First-principles data

We ran r2SCAN+rVV10 on GeS5Sr4 (space group I4) and found that its cell volume V (20 atoms) is 524.5 Å³ and its volume per atom is 26.23 Å³.
When B2MgO6Ti (space group R-3) is calculated with r2SCAN, the unit cell volume (hexagonal axes) is 272.1 Å³ and the number of atoms in the cell is 30.
We ran r2SCAN0 on MgCdTe2 (space group Cm) and found that its volume of the unit cell is 545.3 Å³ and its number of formula units Z is 4.
When ZnO2 (space group Pa-3) is calculated with r2SCAN, the cell volume is 116.4 Å³, the number of atoms in the cell is 12 and the volume per atom is 9.697 Å³.
When ZrNb3Ti4Ge4 (space group Amm2) is calculated with PET-OMat-S (machine-learned potential), the cell volume V is 406.8 Å³ and the number of atoms in the cell is 24.
When ZrTi3Si4 (space group Pmm2) is calculated with PBEsol, the cell volume is 121.5 Å³ and the number of atoms in the cell is 8.
We ran LAK on orthoferrite FeO3Sm (space group Pnma) and found that its unit cell volume is 239.2 Å³ and its number of atoms in the cell is 20.
When Cs2Pt3S4 (space group Fmmm) is calculated with TM, the cell volume V is 936.6 Å³ and the number of formula units Z is 4.
When Mn5FeC3 (space group Cm) is calculated with r2SCAN, the volume of the conventional unit cell is 182.7 Å³ and the number of atoms in the cell is 18.
When Hg3ZnTe4 (space group I-42m) is calculated with optB88-vdW, the unit-cell volume is 553.0 Å³ and the number of atoms in the cell is 16.
When PtSi4TaTi2 (space group Pmmm) is calculated with PBEsol, the cell volume V (Z = 1) is 116.0 Å³ and the volume per atom is 14.50 Å³.
When AsPRh2Ti2 (space group P-4m2) is calculated with PBEsol, the cell volume is 95.55 Å³, the number of formula units Z is 1 and the volume per atom is 15.92 Å³.
We ran PET-MAD-S 1.6 (machine-learned potential) on ClLiNNb (space group P-6m2) and found that its unit cell volume (Z = 2) is 106.5 Å³.
We ran LDA on AuPo2Te3 (space group Cmcm) and found that its volume of the conventional unit cell (24 atoms) is 706.3 Å³.
When MoW3 (space group Ama2) is calculated with PBEsol, the cell volume is 251.7 Å³, the number of formula units Z is 4 and the volume per atom is 15.73 Å³.
We ran optB86b-vdW on AgCuI2 (space group Pccm) and found that its conventional cell volume (Z = 2) is 231.5 Å³.
When Ag3Hg3ScZr (space group Pm) is calculated with PBEsol, the cell volume V (8 atoms) is 153.6 Å³ and the volume per atom is 19.21 Å³.
When Au3Na2Sn5 (space group Cmc21) is calculated with r2SCAN, the volume of the conventional unit cell (40 atoms) is 944.4 Å³ and the volume per atom is 23.61 Å³.
When BaIn2N4Zn2 (space group C2/m) is calculated with r2SCAN, the unit cell volume (18 atoms) is 266.9 Å³.
When AlInN2 (space group P3m1) is calculated with PBEsol, the conventional cell volume is 103.0 Å³ and the number of formula units Z is 2.
We ran r2SCAN+rVV10 on SnCl2 (space group P-3m1) and found that its conventional cell volume is 88.80 Å³, its number of formula units Z is 1 and its volume per atom is 29.60 Å³.
We ran PBEsol on AgCuIn4 (space group I422) and found that its conventional cell volume is 245.3 Å³ and its number of atoms in the cell is 12.
We ran r2SCAN on diamond-cubic Ge (space group Fd-3m) and found that its volume of the conventional unit cell is 182.8 Å³ and its number of atoms in the cell is 8.
We ran SevenNet-l3i5 (machine-learned potential) on O2STb2 (space group I4/mmm) and found that its unit cell volume (10 atoms) is 174.0 Å³.